Calculated properties

When orthorhombic RaMgS2 in Pmmn, orthorhombic is calculated with r2SCAN+rVV10 shifted to the HSE06 gap, the refractive index at 589 nm for light polarized along a is 2.20, the refractive index along the b axis at 589 nm is 2.22 and the refractive index along the c axis at 589 nm is 2.23.

We ran a dielectric-dependent hybrid + SOC on the AgTaO3/La0.5Bi0.5Al0.25Sc0.75O3 heterojunction grown on SrTiO3(001) and found that its valence band offset of the first layer with respect to the second layer is -0.405 eV, its calculated Eg(first layer) is 3.285 eV and its calculated Eg(second layer) is 3.628 eV.

When trigonal RbMnSbI6 in P312, trigonal is calculated with HSE06, the size of the largest magnetic moment inside any manganese atomic sphere is 4.63 μ_B.

We ran HSE06 on a vacancy on the N sublattice in rhombohedral SrCaNF in R3m, rhombohedral (remark: further charges may be stable) and found that its transition level ε(+2/+3) measured from the VBM is 0.29 eV, its transition level ε(+2/+3) measured down from the CBM is 2.56 eV, its transition level ε(+1/+2) measured from the VBM is 1.43 eV, its transition level ε(+1/+2) measured down from the CBM is 1.42 eV, its transition level ε(0/+1) measured from the VBM is 2.83 eV and its transition level ε(0/+1) measured down from the CBM is 0.02 eV.

When Mg2RuSi2 in C2/m is calculated with r²SCAN, the magnetization M is 0.00 μB/atom.

When Sc6MgAl2 in P42/mnm is calculated with r²SCAN, the ρλ figure of merit along the worst transport axis is 32.7 ×10⁻¹⁶ Ω m² and the spin polarization of the current is -11 %.

When cubic LiPtCd2 in Fm-3m, cubic is calculated with r²SCAN, the DOS at the Fermi level is 0.31 per eV per atom.

When orthorhombic BaCa2ZnS4 in Cmcm, orthorhombic is calculated with HSE06, the calculated bandgap energy is 3.04 eV.

We ran r2SCAN+rVV10 on rhombohedral RbNdTeSe in R3m, rhombohedral and found that its electron density-of-states effective mass is 1.4 mₑ, its effective conduction band density of states (300 K) is 4e+19 per cm³, its E_CB2 − E_CB1 is 2.05 eV, its hole effective mass mp* is 0.64 mₑ, its m*_DOS,h is 1.3 mₑ and its VB effective density of states at room temperature is 3.7e+19 per cm³.

When a vacancy on the O sublattice in rhombohedral indium gallium zinc oxide in R3m, rhombohedral (Wyck. 3a, frac. coords. 0 0 0.36) is calculated with r2SCAN with HSE06 band edges (remark: further charges may be stable), the FWHM at room temperature of the luminescence from hole capture by a centre of charge 0 is 0.56 eV.

When rhombohedral Bi2MgHfO6 in R3, rhombohedral is calculated with r²SCAN, the 11 component of the elastic stiffness tensor in Voigt notation is 183 GPa, the 12 component of the elastic stiffness tensor in Voigt notation is 93.2 GPa, the 13 component of the elastic stiffness tensor in Voigt notation is 32.6 GPa, the 33 component of the elastic stiffness tensor in Voigt notation is 133 GPa, the 44 component of the elastic stiffness tensor in Voigt notation is 36.0 GPa and the 14 component of the elastic stiffness tensor in Voigt notation is 24.1 GPa.

We ran PBE0 on a Be–vacancy defect pair (Be_{Al}–V_{N}) in aluminum nitride (remark: at or just beyond a band edge in HSE06) and found that its transition level ε(-2/-1) measured from the VBM is 6.03 eV and its transition level ε(-2/-1) measured down from the CBM is 0.29 eV.